C7H9NO2Se (P1), on the lattice of C7H9NO2S; r2SCAN+D3(BJ) (remark: doubtful); conduction-band effective mass: 2.51 m_e
NaLi₂ICl₆ (P1, #1); r2SCAN+rVV10; conduction-band effective mass: 2.40 m_e
C₂₂H₁₄O (P-1, #2); r2SCAN+rVV10; conduction-band effective mass: 5.30 m_e
Na2MnRh2S6 (C2/m); r²SCAN; conduction-band effective mass: 3.10 m_e
ordered NaMgAs₀.₅Sb₀.₅ (P4mm, #99); GGA-PBEsol; conduction-band effective mass: 0.14 m_e
beta-lithium sodium sulfate (P31c, #159); r²SCAN; conduction-band effective mass: 0.58 m_e
tetragonal spinel copper(II) chromite; r2SCAN+U; conduction-band effective mass: 4.80 m_e
beta-oxygen; HSE06+D3; conduction-band effective mass: 2.61 m_e
K₅InMo₄O₁₆ (C2/c, #15); r²SCAN; conduction-band effective mass: 6.20 m_e
In₁₂Ga₄Ir₂O₁₅ (Pnn2, #34); r²SCAN; conduction-band effective mass: 0.23 m_e
Ac2HfN2Se2 (I4/mmm); GGA-PBEsol (remark: doubtful); conduction-band effective mass: 0.27 m_e
C₁₁H₁₀BF₂IN₂ (P-1, #2); r2SCAN+rVV10; conduction-band effective mass: 12.00 m_e